At the r²SCAN+U level, the Ni$_2$O$_5$S (001) surface (C2/m, No. 12) shows a surface ionization energy of 7.5 eV. According to HSE06 hybrid DFT, the NiCu$_4$Si$_2$S$_7$ ($\bar{1}$11) surface (P1, No. 1) (Si termination above S, from the bulk band edges) has a surface ionization energy of 4.8 eV. At the HSE06 hybrid DFT level, the Cd$_2$SeTe (110) surface (I$\bar{4}$2d, No. 122) (4.4-Å-thick slab) shows a surface ionization energy of 6.1 eV. At the HSE06 hybrid DFT level, the (001) facet of Y$_2$VO$_5$ (yttrium vanadium oxide) (C2/c, No. 15) (YO termination above O, from the bulk band edges) shows a surface ionization energy of 4.6 eV.